Calculated properties

Task: estimate the DFT (r2SCAN) result for K2Ba4Sn7Sb2O24 in P-1.
Answer: cell volume (Z = 1) 629.5 Å³

Task: estimate the DFT-PBEsol result for CdTe in P3m1.
Answer: volume of the unit cell 683.4 Å³ and number of atoms in the cell 20

Task: estimate the PET-OMAD-S (machine-learned potential) result for CdZn2S3 in P31m.
Answer: unit cell volume (12 atoms) 251.5 Å³

Task: estimate the DFT-PBEsol result for MoWB in Cmcm.
Answer: volume of the conventional unit cell (12 atoms) 144.6 Å³

Q: What does RPBE give for ZrWSi in Ima2?
A: The unit cell volume is 204.2 Å³ and the number of formula units Z is 4.

Q: What does DFT-PBE give for BaNiO3-type BaZrSe3?
A: The cell volume (Z = 2) is 292.4 Å³ and the volume per atom is 29.24 Å³.

Q: What does r2SCAN+rVV10 give for In4Bi3Sb in P4mm?
A: The unit cell volume (8 atoms) is 241.0 Å³ and the volume per atom is 30.13 Å³.

Task: estimate the DFT-PBEsol result for RuGaO3 in R-3.
Answer: conventional cell volume (hexagonal axes) 305.5 Å³ and number of atoms in the cell 30